Ca3Fe2O5F2 (space group I4/mmm) by WC (remark: another spin order may be lower) => total spin moment per formula unit 7.70 μB
KCu2Hg4 (space group P4/mmm) by r²SCAN+rVV10 => net magnetic moment 0.00 μB/formula unit
CeP2 (space group Cc) by r2SCAN meta-GGA => total magnetic moment per formula unit 1.00 μB
gamma-Ni31Si12 by r²SCAN+rVV10 => magnetic moment per formula unit 0.00 μB
hexagonal Mn5Si3 (space group P63/mcm) by GGA-PBEsol (remark: in its own antiferromagnetic order) => total spin moment per formula unit 0.00 μB
NaFe(PO4)F (space group Pbcn) by r²SCAN+U => net magnetic moment 0.00 μB per formula unit
USbTe (space group I4/mmm) by HSE03 (remark: another spin order may be lower) => magnetic moment 2.69 μB per formula unit
perovskite LuNiO3 (space group Pnma) by r2SCAN meta-GGA => net magnetic moment 1.0 μB/formula unit
alpha-Cr2O3 by r²SCANh (remark: in its own antiferromagnetic order) => total magnetic moment per formula unit 0.00 μB
monazite CePO4 by vdW-DF3-opt2 => magnetic moment 1.00 μB per formula unit
In4Bi3Sb (space group P-43m) by r²SCAN+rVV10 => net magnetic moment per formula unit 0.00 μB
BaVNiP2 (space group I-4m2) by r2SCAN meta-GGA => net magnetic moment per formula unit 1.04 μB
rock-salt ScAs (space group Fm-3m) by GGA-PBEsol => magnetic moment 0.00 μB per formula unit
Ti2Cu3Ga (space group P2/m) by r2SCAN meta-GGA (remark: another spin order may be lower) => net magnetic moment 2.50 μB/formula unit
FeCoPtNi5 (space group Pmm2) by TM (remark: another spin order may be lower) => total magnetic moment per formula unit 8.27 μB
Na2MoO4 (space group Pnma) by r²SCAN+rVV10 => net moment 0.00 μB/formula unit